First-principles data

Task: estimate the r2SCAN+rVV10 result for NiAsTe4 [P2/m].
Answer: reflectivity (450 nm) 59 %, reflectivity (550 nm) 52 %, reflectivity (633 nm) 52 % and reflectivity (650 nm) 54 %

Q: What does PBEsol+DMFT at 600 K with a fixed double counting give for FeMn2S3 [I-4m2] (double counting: fixed, bands: pbesol, kelvin: 600)?
A: The magnetic-ion share of the DMFT DOS at the gap edge where that share is smaller (0 if gapless or if a wide band sets the gap) is 0.00 % and the average long-lived magnetic moment of the Mn atoms from DMFT is 4.39 μ_B.

Task: estimate the r2SCAN+rVV10 shifted to the HSE06 gap result for C20H34N4O8Pd [P-1].
Answer: long-wavelength refractive index 1.65, electronic dielectric constant 2.74, index of refraction at 589 nm 1.68, Δn (long-wavelength limit) 0.099, birefringence Δn at 589 nm 0.108 and Abbe number Vd 43

Task: estimate the HSE06 + spin-orbit coupling result for Mg2CaSb2 [P-3m1].
Answer: ni at 600 K 5.7e+14 cm⁻³ and ni at 900 K 4.8e+16 cm⁻³

Task: estimate the r2SCAN result for Al3Ca5 [I4/mcm].
Answer: G-modulus 18.1 GPa, modulus of elasticity in tension 45.3 GPa, lateral contraction ratio ν 0.25, theoretical density 1.87 g/cm³, bulk modulus 30.3 GPa and Ranganathan–Ostoja-Starzewski anisotropy index 1.1

Q: What does r2SCAN give for La2PdAu3In4 [P-4m2]?
A: The ΔEf is -0.70 eV atom⁻¹.

Q: What does HSE06 give for C12H10Cl2HgN2O4 [P-1]?
A: The electronic dielectric constant is 3.00, the RI is 1.73, the birefringence Δn is 0.304, the reflectance R (hν < Eg) is 0.072 and the high-frequency polarizability α∞ is 32.1 Å³ per formula unit.

Q: What does r2SCAN+rVV10 with HSE06 band edges give for the Al(100) (Fm-3m)/Ba3In2O6(001) (I4/mmm) contact (remark: this method failed a lab check: a barrier's change between two metals on one substrate)?
A: The Schottky barrier to the conduction band is -0.525 eV and the Schottky barrier to the valence band is 2.64 eV.

Task: estimate the r2SCAN result for Cs8N22O2 (10-1) [Pc].
Answer: specific surface energy 0.16 J m⁻²

Task: estimate the r2SCAN result for weberite-type Ag2Te2O7.
Answer: O 2p orbital occupancy per atom 4.9 and occupied O 2p band center relative to the Fermi level -4.16 eV

Q: What does HSE06 + spin-orbit coupling give for p-type carriers in IrY3O6 [R-3] (remark: The holes are so heavy that they may hop rather than move in bands, which the calculation assumes)?
A: The thermopower at 600 K for a doping level of 1e+18 cm⁻³ is 766 μV/K, the thermopower at 600 K for a doping level of 1e+19 cm⁻³ is 568 μV/K, the thermopower at 600 K for a doping level of 1e+20 cm⁻³ is 368 μV/K and the thermopower at 600 K for a doping level of 1e+21 cm⁻³ is 159 μV/K.

Q: What does SevenNet-0 (machine-learned potential) give for Ga3PdSr2 [P-6m2]?
A: The mean atomic volume is 25.7 A^3/atom.

Q: What does r2SCAN with HSE06 band edges give for a bismuth-site vacancy in monoclinic BiBa2SbO6 (at the chemical potential limit most favorable to the defect)?
A: The E_form (EF at midgap) is -0.46 eV.

Task: estimate the r2SCAN result for Mo3TiN4 [Pm-3m].
Answer: main component Vzz of the EFG tensor at Ti 0.15 ×10²¹ V/m², ηQ(Ti) 0.00, magnitude of the Ti quadrupole coupling constant 0.916 MHz, highest Ti NQR frequency 0.196 MHz, main component Vzz of the EFG tensor at Mo 3.79 ×10²¹ V/m² and ηQ(Mo) 0.47

Task: estimate the r2SCAN result for Ga3ZnIr4Y2 [P-4m2].
Answer: imaginary part of the interband dielectric function at 0.5 eV 35, imaginary part of the interband dielectric function at 0.75 eV 36, imaginary part of the interband dielectric function at 1 eV 32, imaginary part of the interband dielectric function at 1.25 eV 24, imaginary part of the interband dielectric function at 1.5 eV 26 and imaginary part of the interband dielectric function at 2 eV 24

Task: estimate the r2SCAN result for Cu4IrHf [F-43m].
Answer: 11 component of the elastic stiffness tensor in Voigt notation 314 GPa, 12 component of the elastic stiffness tensor in Voigt notation 145 GPa and 44 component of the elastic stiffness tensor in Voigt notation 65.3 GPa